Calculations on rhombohedral Bi6O8S in R-3, no. 148 with r2SCAN yield a formation energy from the elements of -1.18 eV/atom. With PET-OMAD-S (machine-learned potential), we obtain for ZnAl4As4S in R3m a formation energy from the elements of -0.50 eV/atom. With r2SCAN, we obtain for rhombohedral barium nickel oxide BaNi4O8 in R-3m, no. 166 a formation energy from the elements of -1.37 eV/atom. Calculations on rhombohedral hafnium iron silicide Hf3Fe8Si in R3m, no. 160 with r2SCAN yield a formation energy from the elements of -0.19 eV/atom. Calculations on monoclinic lithium thallium osmium oxide LiTlOs2O8 in C2/m, no. 12 with r2SCAN yield a formation energy from the elements of -1.17 eV/atom. Calculations on trigonal PtSb2S4 in P-3m1, no. 164 with r2SCAN+rVV10 yield a formation energy from the elements of -0.16 eV/atom. With mBEEF, we obtain for Ga2AlNSb2 in Imm2 a formation energy from the elements of -0.18 eV/atom. With r2SCAN+rVV10, we obtain for rhombohedral RhS2Br12 in R-3m, no. 166 a formation energy from the elements of -0.11 eV/atom. Calculations on rhombohedral hafnium tantalum selenide Hf2TaSe6 in R-3, no. 148 with vdW-DF (remark: doubtful: it includes the strain energy of another functional's geometry) yield a formation energy from the elements of -1.11 eV/atom. With r2SCAN, we obtain for tetragonal Ce2SrPN5 in I4/mcm, no. 140 a formation energy from the elements of -1.41 eV/atom. With LDA, we obtain for monoclinic cesium indium arsenide CsInAs in C2/m, no. 12 (remark: doubtful: it includes the strain energy of another functional's geometry) a formation energy from the elements of -0.47 eV/atom. With r2SCAN, we obtain for Li2Cu(AsO4)(CO3) in P21/m a formation energy from the elements of -1.48 eV/atom. Calculations on hexagonal intermetallic ScTa6Sn6 in P6/mmm, no. 191 with r2SCAN yield a formation energy from the elements of -0.18 eV/atom. With r2SCAN+rVV10, we obtain for triclinic CaGe2O5 a formation energy from the elements of -2.35 eV/atom. Calculations on monoclinic intermetallic AuIn in P21/m, no. 11 with LDA (remark: doubtful: it includes the strain energy of another functional's geometry) yield a formation energy from the elements of -0.23 eV/atom. As measured, AuIn (phase not stated) has a formation enthalpy of -10.8 kcal/mol (298.15 K). With r2SCAN, we obtain for CrB-type YGe a formation energy from the elements of -0.98 eV/atom. Calculations on tetragonal ordered ZrCuGe0.5Si0.5As in P-4m2, no. 115 with r2SCAN yield a formation energy from the elements of -0.67 eV/atom. With r2SCAN+U, we obtain for rhombohedral lutetium uranium oxide LuUO4 in R-3m, no. 166 a formation energy from the elements of -3.74 eV/atom. Calculations on triclinic cesium nickel hafnium sulfide CsNiHfS3 in P-1, no. 2 with r2SCAN yield a formation energy from the elements of -1.46 eV/atom. Calculations on monoclinic GaSi3Sb in Cc, no. 9 with r2SCAN+rVV10 yield a formation energy from the elements of 0.04 eV/atom. With r2SCAN, we obtain for monoclinic calcium copper germanide CaCuGe3 in P2/m, no. 10 a formation energy from the elements of -0.31 eV/atom. Calculations on Ga4As3Bi in P-43m with HSE06 yield a formation energy from the elements of -0.31 eV/atom. Calculations on monoclinic lithium cobalt chromium oxide Li2CoCrO4 in P2/m, no. 10 with r2SCAN+U yield a formation energy from the elements of -2.04 eV/atom. Calculations on orthorhombic ordered CdS0.25Te0.75 in Pmm2, no. 25 with PET-MAD-S 1.6 (machine-learned potential) yield a formation energy from the elements of -0.62 eV/atom.